Simulation summary

r2SCAN gives Sc3TaC2 (space group R-3m) a cell volume (hexagonal axes) of 291.4 Å³ and a number of formula units Z of 3.